Simulation summary

tetragonal Ni3Pt12Zn [P4/mmm, no. 123] by r²SCAN -> maximum sphere-projected spin moment 1.06 μB
(001) monoclinic Cs2F7Pa surface [C2/c, no. 15], F-terminated, with F and Cs beneath, from the bulk band edges by r²SCAN -> surface electron affinity 3.62 eV
ZnIn4P4Se [R3m] by MACE-MPA-0 (machine-learned potential) (remark: without LO-TO splitting) -> highest-frequency Γ mode without LO–TO splitting 335 cm-1
tetragonal BiCMgSc2 [P4/mmm, no. 123] by r²SCAN -> interband part of Im ε(ω) at a photon energy of 3 eV 16, interband part of Im ε(ω) at a photon energy of 5 eV 8.2